Computed values

r2SCAN with HSE06 band edges run on 2H-CuScO2 (P63/mmc), Cu on Sc's site, in the growth that favours it most finished: formation energy with Fermi level at valence band top (charge -1) = 1.88 eV, formation energy with Fermi level at valence band top (charge -2) = 4.13 eV, formation energy with Fermi level at valence band top (charge -4) = 10.44 eV
r2SCAN+rVV10 with HSE06 band edges run on tetragonal CdZnTe2 (P-4m2, #115), vanadium on the Zn site, in the growth that favours it most finished: formation energy with Fermi level at valence band top (charge +2) = 0.64 eV, formation energy with Fermi level at valence band top (charge +1) = 0.28 eV, formation energy with Fermi level at valence band top (charge 0) = 1.03 eV, formation energy with Fermi level at valence band top (charge -1) = 3.14 eV
r2SCAN with HSE06 band edges run on scheelite-type ScVO4 (I41/a), F on O's site, in the growth that favours it most (remark: further charges may be stable) finished: formation energy with Fermi level at valence band top (charge +1) = -2.00 eV, formation energy with Fermi level at valence band top (charge 0) = 0.60 eV
r2SCAN+rVV10 with HSE06 band edges run on chalcopyrite CdSnP2, missing P atom, in the growth that favours it most finished: formation energy with Fermi level at valence band top (charge +1) = 0.90 eV, formation energy with Fermi level at valence band top (charge 0) = 1.42 eV, formation energy with Fermi level at valence band top (charge -1) = 2.23 eV
r2SCAN+rVV10 with HSE06 band edges run on monoclinic Ag2HgSnTe3S (Cm, #8), missing S atom, in the growth that favours it most (remark: further charges may be stable) finished: formation energy with Fermi level at valence band top (charge 0) = 1.19 eV
r2SCAN+rVV10 with HSE06 band edges run on trigonal SrCa2Se3 (P-3m1, #164), missing Sr atom, in the growth that favours it most finished: formation energy with Fermi level at valence band top (charge +2) = 1.99 eV, formation energy with Fermi level at valence band top (charge -1) = 2.93 eV, formation energy with Fermi level at valence band top (charge -2) = 3.75 eV
r2SCAN with HSE06 band edges run on CuAu-type InGaP2, Cr on the Ga site, in the growth that favours it most finished: formation energy with Fermi level at valence band top (charge +2) = 1.57 eV, formation energy with Fermi level at valence band top (charge +1) = 0.95 eV, formation energy with Fermi level at valence band top (charge 0) = 1.26 eV, formation energy with Fermi level at valence band top (charge -1) = 2.22 eV, formation energy with Fermi level at valence band top (charge -2) = 4.07 eV
r2SCAN+rVV10 with HSE06 band edges run on orpiment (As2S3) (P21/c), Se on As's site, site 4e at 0.1 0.31 0.23, in the growth that favours it most finished: formation energy with Fermi level at valence band top (charge +1) = -0.10 eV, formation energy with Fermi level at valence band top (charge 0) = 1.10 eV, formation energy with Fermi level at valence band top (charge -1) = 2.56 eV
r2SCAN with HSE06 band edges run on GeSi3 (P-4m2), Ga on Ge's site, in the growth that favours it most finished: formation energy with Fermi level at valence band top (charge 0) = 0.86 eV, formation energy with Fermi level at valence band top (charge -1) = 0.89 eV
r2SCAN with HSE06 band edges run on tetragonal CuAlGeS4 (I-4, #82), Al on the Cu site, in the growth that favours it most finished: formation energy with Fermi level at valence band top (charge +2) = -1.16 eV, formation energy with Fermi level at valence band top (charge 0) = 2.55 eV, formation energy with Fermi level at valence band top (charge -1) = 4.88 eV, formation energy with Fermi level at valence band top (charge -2) = 7.60 eV, formation energy with Fermi level at valence band top (charge -3) = 10.60 eV, formation energy with Fermi level at valence band top (charge -4) = 13.62 eV
r2SCAN with HSE06 band edges run on beta-Y(BH4)3, Ho on the Y site, in equilibrium with the phases into which the crystal would decompose (remark: further charges may be stable) finished: formation energy with Fermi level at valence band top (charge 0) = 0.10 eV
r2SCAN+rVV10 with HSE06 band edges run on rhombohedral Mg2BrCl3 (R-3m, #166), missing Mg atom, site 3a at 0 0 0, in the growth that favours it most finished: formation energy with Fermi level at valence band top (charge +2) = 5.13 eV, formation energy with Fermi level at valence band top (charge +1) = 4.78 eV, formation energy with Fermi level at valence band top (charge -1) = 5.74 eV, formation energy with Fermi level at valence band top (charge -2) = 8.30 eV